Calculated properties

crystal & space group & case & theory & remark & bulk modulus [GPa] \\
\hline
CuPN2 & I-42d & - & r²SCAN & - & 222 \\
Y$_3$CuAg$_2$ & P4/mmm & - & r²SCAN & - & 73 \\
Cs$_3$GeSe$_3$ & C2/c & - & r2SCAN+rVV10 & - & 15 \\
Ti$_2$VSbN & Cmcm & - & r²SCAN & - & 143 \\
Na$_2$ZnNiO$_4$ & P4$_1$22 & - & r²SCAN & - & 135 \\
BeFeSiO4 & R-3 & - & r2SCAN+U & - & 127 \\
Ba$_4$Se$_3$ & C2/m & cell parameters taken from Sr$_4$Se$_3$ & GGA-PBEsol & - & 43 \\
Fe2Pd6Ag & C2/m & - & r²SCAN & - & 166 \\
CuNi2AuN & P4/mmm & - & SG4 & - & 221 \\
MoW5Co2 & P-4m2 & - & GGA-PBEsol & - & 296 \\
CaAl$_2$O$_4$ & P2$_1$/m & - & r²SCAN & - & 169 \\
TmHgO & P4/nmm & - & r²SCAN & - & 78 \\
Sn$_3$Si$_2$Ge & Imm2 & - & GFN1-xTB (tight binding) & - & 65 \\
BiSbSe$_3$ & Pnma & - & r2SCAN+rVV10 & - & 30 \\
CaCl2-type CaBr2 & Pnnm & - & r2SCAN+rVV10 & - & 26 \\
SrPt$_4$Ge$_2$ & P4$_2$/mnm & - & r²SCAN & - & 159 \\
BaAlSi$_4$O$_3$N$_5$ & Cmc2$_1$ & - & r²SCAN & - & 149 \\
MgY$_2$Cu & P4/mmm & - & GGA-PBEsol & - & 52 \\
TaW$_2$Mo$_2$ & I4/mmm & - & r²SCAN & - & 278 \\
Sr$_2$AlNbO$_6$ & I4/m & - & BEEF-vdW & doubtful & 163 \\
AuSbSe3 & C2/m & - & r2SCAN+rVV10 & - & 27 \\
HfZr$_2$Ni$_2$Pd$_2$As$_4$ & Pm & - & r²SCAN & - & 139 \\
Ti$_4$Ga$_5$Sn & P4/m & - & r²SCAN & - & 114 \\
Nb$_2$Fe$_3$Ru & P6$_3$/mmc & - & r²SCAN & - & 188 \\
Ta$_2$CoB$_3$ & P6/mmm & - & r²SCAN & - & 300 \\
CaCoP$_2$O$_7$ & P$\bar{1}$ & - & r2SCAN+U & - & 78 \\
Bi$_5$O$_7$(NO$_3$) & P2$_1$/c & - & r²SCAN & - & 35 \\
K$_2$NaRhH$_6$ & P$\bar{3}$m1 & - & HSE & - & 14 \\
Mg$_5$Pd$_6$P & Cmmm & - & r²SCAN & - & 109 \\
Ta2NbMo5 & I4/mmm & - & r²SCAN & - & 246 \\
Cu$_6$AgAu$_5$ & C2/m & - & r²SCAN & - & 152 \\
CaPb$_2$S$_3$ & P$\bar{3}$m1 & cell parameters taken from CaSn$_2$S$_3$ & HISS & - & 73 \\